{"formula": "Zn2AlIn2MnS8", "sg": "C2/m", "xc": "PBEsol", "remark": "another spin order may be lower", "total magnetic moment per formula unit [μB]": 4.00}
{"formula": "Pd2SbTe", "sg": "P-6m2", "xc": "r2SCAN", "net magnetisation per formula unit [μB]": 0.00}
{"formula": "SrRhN4", "sg": "Fmmm", "xc": "r2SCAN", "total magnetic moment [μB per formula unit]": 0.00}
{"formula": "K2SnTe2", "sg": "Cmc21", "xc": "r2SCAN+rVV10", "total spin moment [μB per formula unit]": 0.00}
{"formula": "GaTiSbO6", "sg": "Fdd2", "xc": "r2SCAN+rVV10", "total magnetic moment [μB per formula unit]": 0.00}
{"formula": "SrCoI4", "sg": "I41/a", "xc": "r2SCAN+U+rVV10", "magnetic moment per formula unit [μB]": 0.00}
{"formula": "RuCo2Ag", "sg": "P3m1", "xc": "TASK", "remark": "another spin order may be lower", "total spin moment per formula unit [μB]": 3.72}
{"formula": "ZnAlHfN3", "sg": "R3m", "xc": "r2SCAN", "net magnetic moment [μB/formula unit]": 0.00}